Computed values

Q: What does r2SCAN+U give for a chemically disordered alloy of NiₓCu₁₋ₓO (x = 0.875) (Fm-3m)?
A: The ⟨dNN(Ni–O)⟩ is 2.09 Å and the ⟨dNN(Cu–O)⟩ is 2.11 Å.

Q: What does r²SCAN give for a chemically disordered alloy of Cr₁₋ₓMoₓ (x = 0.25) (Im-3m)?
A: The mean nearest-neighbour Cr–Cr distance is 2.60 Å, the ⟨dNN(Cr–Mo)⟩ is 2.61 Å and the mean nearest-neighbour Mo–Mo distance is 2.63 Å.

Task: estimate the r2SCAN+U result for a random alloy of GdV0.625Ti0.375O3 (Pnma).
Answer: ⟨dNN(V–O)⟩ 2.06 Å and ⟨dNN(Ti–O)⟩ 1.98 Å

Q: What does r2SCAN+U give for a chemically disordered alloy of CaVAlO₄ (Pnma)?
A: The ⟨dNN(V–O)⟩ is 2.03 Å and the ⟨dNN(Al–O)⟩ is 1.95 Å.

Task: estimate the r²SCAN result for a chemically disordered alloy of RuSi₁₋ₓAlₓ (x = 0.5) (Pm-3m).
Answer: ⟨dNN(Ru–Si)⟩ 2.52 Å and ⟨dNN(Ru–Al)⟩ 2.57 Å